DFT results

crystal  symmetry  case  method  result
manganese thiochromite  C2/m, monoclinic  at 300 K  r2SCAN meta-GGA  median speed of the phonons responsible for heat conduction along the easiest heat-flow direction 2.2 km/s; median phonon lifetime (heat-carrying modes, κ_max direction) 5.5 ps
MnRb2P2S6  P21/c, monoclinic  at 300 K  r2SCAN+rVV10  median speed of the phonons responsible for heat conduction along the easiest heat-flow direction 1.7 km/s; median phonon lifetime (heat-carrying modes, κ_max direction) 1.8 ps
r-boron nitride  R3m, rhombohedral  at 600 K  r2SCAN+rVV10  median speed of the phonons responsible for heat conduction along the easiest heat-flow direction 10 km/s; median phonon lifetime (heat-carrying modes, κ_max direction) 2.7 ps
ScHBrCl  P63mc, hexagonal  at 600 K  r2SCAN+rVV10  κ-weighted median phonon group velocity for transport along the least conductive direction 1.8 km/s; median lifetime of the phonons responsible for heat conduction along the hardest heat-flow direction 12 ps
CsFe3Se2O6F6  P-3m1, trigonal  at 300 K  r2SCAN+U  κ-weighted median phonon group velocity for transport along the least conductive direction 1.4 km/s; median lifetime of the phonons responsible for heat conduction along the hardest heat-flow direction 15 ps
barium tellurate  P21/c, monoclinic  at 300 K  r2SCAN meta-GGA  κ-weighted median phonon group velocity for transport along the least conductive direction 1.2 km/s; median lifetime of the phonons responsible for heat conduction along the hardest heat-flow direction 8.4 ps
Ge2P2S6  Pc  at 300 K  r2SCAN+rVV10  median speed of the phonons responsible for heat conduction along the easiest heat-flow direction 1.6 km/s; median phonon lifetime (heat-carrying modes, κ_max direction) 12 ps
CrCu2S4  I-42m, tetragonal  at 600 K  r2SCAN+rVV10  median speed of the phonons responsible for heat conduction along the easiest heat-flow direction 2.4 km/s; median phonon lifetime (heat-carrying modes, κ_max direction) 5.6 ps
Cu2WTe4  P-42m  at 300 K  r2SCAN+rVV10  κ-weighted median phonon group velocity for transport along the least conductive direction 0.90 km/s; median lifetime of the phonons responsible for heat conduction along the hardest heat-flow direction 46 ps
Al5As3Se3  Pmm2, orthorhombic  at 300 K  r2SCAN meta-GGA  κ-weighted median phonon group velocity for transport along the least conductive direction 1.6 km/s; median lifetime of the phonons responsible for heat conduction along the hardest heat-flow direction 60 ps
NbSe2Cl2  P-1, triclinic  at 300 K  r2SCAN+rVV10  median speed of the phonons responsible for heat conduction along the easiest heat-flow direction 2.6 km/s; median phonon lifetime (heat-carrying modes, κ_max direction) 18 ps
Y4N2SeS2  C2/m, monoclinic  at 300 K  r2SCAN meta-GGA  κ-weighted median phonon group velocity for transport along the least conductive direction 2.0 km/s; median lifetime of the phonons responsible for heat conduction along the hardest heat-flow direction 14 ps